Calculated properties

Y6P2TeS3 [C2/m]
functional: DFT (r2SCAN)
mean Bader charge on yttrium atoms: 1.75 e
mean Bader charge on phosphorus atoms: -2.09 e
mean Bader charge on tellurium atoms: -1.43 e
mean Bader charge on sulfur atoms: -1.64 e

AgZnMn₄Se₈ [No. 216]
functional: DFT (r2SCAN)
mean Bader charge on silver atoms: 0.34 e
mean Bader charge on zinc atoms: 0.82 e
mean Bader charge on manganese atoms: 1.20 e
mean Bader charge on selenium atoms: -0.75 e

C₁₁H₁₄N₂OS [No. 2]
functional: r²SCAN+rVV10
mean Bader charge on carbon atoms: 0.22 e
mean Bader charge on hydrogen atoms: 0.11 e
mean Bader charge on oxygen atoms: -1.22 e
mean Bader charge on nitrogen atoms: -1.33 e
mean Bader charge on sulfur atoms: -0.05 e

Y₃InSe₆ [No. 36]
functional: r²SCAN+rVV10
mean Bader charge on yttrium atoms: 1.97 e
mean Bader charge on indium atoms: 1.13 e
mean Bader charge on selenium atoms: -1.17 e

Ca₃Ni₃Ga₈ [No. 71]
functional: DFT (r2SCAN)
mean Bader charge on calcium atoms: 1.35 e
mean Bader charge on nickel atoms: -0.51 e
mean Bader charge on gallium atoms: -0.32 e

Cs₂Pt [No. 194]
functional: DFT (r2SCAN)
mean Bader charge on cesium atoms: 0.68 e
mean Bader charge on platinum atoms: -1.36 e

CsPaV₂O₇ [No. 123]
functional: DFT (r2SCAN)
mean Bader charge on cesium atoms: 0.90 e
mean Bader charge on protactinium atoms: 2.93 e
mean Bader charge on vanadium atoms: 2.15 e
mean Bader charge on oxygen atoms: -1.16 e

Sr11P10 [Immm]
functional: r²SCAN+rVV10
mean Bader charge on strontium atoms: 1.38 e
mean Bader charge on phosphorus atoms: -1.52 e

CsSrI₃ [No. 63]
functional: r²SCAN+rVV10
mean Bader charge on cesium atoms: 0.82 e
mean Bader charge on strontium atoms: 1.55 e
mean Bader charge on iodine atoms: -0.79 e

BaSrBiAt [No. 160]
functional: r²SCAN+rVV10
mean Bader charge on barium atoms: 1.31 e
mean Bader charge on strontium atoms: 1.43 e
mean Bader charge on bismuth atoms: -1.89 e
mean Bader charge on astatine atoms: -0.85 e

Ca₂MnIr₂ [No. 15]
functional: DFT (r2SCAN)
mean Bader charge on calcium atoms: 1.35 e
mean Bader charge on manganese atoms: 0.44 e
mean Bader charge on iridium atoms: -1.57 e

Er2RuIn [P4/mmm]
functional: DFT (r2SCAN)
mean Bader charge on erbium atoms: 1.38 e
mean Bader charge on ruthenium atoms: -1.78 e
mean Bader charge on indium atoms: -0.98 e